Simulation summary

Formula & Symmetry & Functional & Result \\
\hline
Li$_2$N$_8$Pd$_3$S & R-3m, no. 166 & DFT (r2SCAN) & unit-cell volume (hexagonal axes, Z = 3) 443.8 Å³; volume per atom 10.57 Å³ \\
Ta4CN & C2/m & DFT (r2SCAN) & unit-cell volume 162.7 Å³; number of atoms in the cell 12; volume per atom 13.56 Å³ \\